{"compound": "CaMg2S3", "space_group": "Immm", "method": "MACE-MPA-0 (machine-learned potential)", "unit-cell volume (12 atoms) [Å³]": 236.1, "volume per atom [Å³]": 19.68}
{"compound": "Cs2AgSbCl6 double perovskite", "space_group": "Fm-3m", "method": "r2SCAN+D4", "unit-cell volume [Å³]": 1213, "number of atoms in the cell": 40}
{"compound": "Ti6Si2BC", "space_group": "C2/m", "method": "PET-OMat-S (machine-learned potential)", "unit-cell volume [Å³]": 278.2, "number of formula units Z": 2}
{"compound": "hcp Na", "method": "DFT-LDA", "unit-cell volume (2 atoms) [Å³]": 66.59, "volume per atom [Å³]": 33.29}
{"compound": "XA-type Fe2CoSi", "method": "HISS", "remark": "doubtful", "unit-cell volume [Å³]": 187.7, "number of formula units Z": 4}
{"compound": "TlPF6", "space_group": "R-3m", "method": "r²SCAN", "unit-cell volume (hexagonal axes, 24 atoms) [Å³]": 353.3}
{"compound": "Nb2MnAl5", "space_group": "P-4m2", "method": "r²SCAN", "unit-cell volume [Å³]": 126.9, "number of formula units Z": 1}
{"compound": "In3Se3S", "space_group": "P-3m1", "method": "r2SCAN+rVV10", "unit-cell volume (14 atoms) [Å³]": 362.7}
{"compound": "ZrPd2Zn", "space_group": "I4/mmm", "method": "MACE-MPA-0 (machine-learned potential)", "unit-cell volume (Z = 2) [Å³]": 132.0, "volume per atom [Å³]": 16.50}
{"compound": "K2Pd3Se4", "space_group": "Fmmm", "method": "HISS", "unit-cell volume (Z = 4) [Å³]": 948.9}
{"compound": "GeSe3S", "space_group": "Pmmn", "method": "r2SCAN+rVV10", "unit-cell volume [Å³]": 243.9, "number of formula units Z": 2}
{"compound": "Ru5Pb3", "space_group": "Cmmm", "method": "PET-OMat-S (machine-learned potential)", "unit-cell volume (16 atoms) [Å³]": 279.6}
{"compound": "Hf2TaSe3Te3", "space_group": "P3m1", "method": "r2SCAN+D3(BJ)", "unit-cell volume (9 atoms) [Å³]": 239.4}
{"compound": "Na2CuFe2O6", "space_group": "C2", "method": "r2SCAN+U", "unit-cell volume (22 atoms) [Å³]": 245.7, "volume per atom [Å³]": 11.17}
{"compound": "CdZnSeTe", "space_group": "Pmm2", "method": "PBE+D3(BJ)", "unit-cell volume [Å³]": 102.0, "number of atoms in the cell": 4}
{"compound": "TiNiGa", "space_group": "I4mm", "method": "optPBE-vdW", "unit-cell volume (Z = 2) [Å³]": 83.97}
{"compound": "InAl3P3Bi", "space_group": "P3m1", "method": "HSEsol", "unit-cell volume (Z = 1) [Å³]": 190.7, "volume per atom [Å³]": 23.84}
{"compound": "NaY3S3TeSe", "space_group": "P-6", "method": "GGA-PBEsol", "unit-cell volume (Z = 1) [Å³]": 336.2}
{"compound": "KNaMoO4", "space_group": "Cmcm", "method": "DFT-LDA", "unit-cell volume [Å³]": 437.4, "number of atoms in the cell": 28, "volume per atom [Å³]": 15.62}
{"compound": "AgCuHgGeSe4", "space_group": "I-4", "method": "PET-MAD-S 1.6+D3(BJ) (machine-learned potential)", "unit-cell volume [Å³]": 390.5, "number of formula units Z": 2, "volume per atom [Å³]": 24.40}
{"compound": "SnZnSi2O6", "space_group": "C2/c", "method": "GGA-PBEsol", "unit-cell volume (Z = 4) [Å³]": 536.0, "volume per atom [Å³]": 13.40}
{"compound": "BiSb3S4Te2", "space_group": "Pm", "method": "rVV10", "unit-cell volume (Z = 1) [Å³]": 287.6}
{"compound": "RbNa3Th2F12", "space_group": "P3", "method": "r²SCAN", "unit-cell volume [Å³]": 269.3, "number of formula units Z": 1}
{"compound": "Ca2ZnSb2O8", "space_group": "C2/m", "method": "r2SCAN+rVV10", "unit-cell volume (Z = 2) [Å³]": 343.2, "volume per atom [Å³]": 13.20}
{"compound": "Ta7Ni", "space_group": "I4/mmm", "method": "r²SCAN", "unit-cell volume (16 atoms) [Å³]": 274.7, "volume per atom [Å³]": 17.17}
{"compound": "V6RuCo", "space_group": "Pm-3", "method": "GGA-PBEsol", "unit-cell volume [Å³]": 101.1, "number of atoms in the cell": 8, "volume per atom [Å³]": 12.63}
{"compound": "CdI2-type GeI2", "space_group": "P-3m1", "method": "rev-vdW-DF2", "unit-cell volume [Å³]": 107.1, "number of formula units Z": 1}
{"compound": "Cs2OsCl5Br", "space_group": "I4mm", "method": "r²SCAN", "unit-cell volume [Å³]": 562.9, "number of formula units Z": 2}
{"compound": "hexagonal Sb2Te", "space_group": "P-3m1", "method": "r2SCAN+rVV10", "unit-cell volume (9 atoms) [Å³]": 286.2, "volume per atom [Å³]": 31.80}
{"compound": "Nb12Pd3In", "space_group": "Pmmm", "method": "r²SCAN", "unit-cell volume (Z = 1) [Å³]": 282.4}
{"compound": "β-NiC2O4", "method": "HSE", "unit-cell volume [Å³]": 141.7, "number of atoms in the cell": 14}
{"compound": "Cs2SrSnI6", "space_group": "P21/c", "method": "r²SCAN", "unit-cell volume (40 atoms) [Å³]": 1874, "volume per atom [Å³]": 46.84}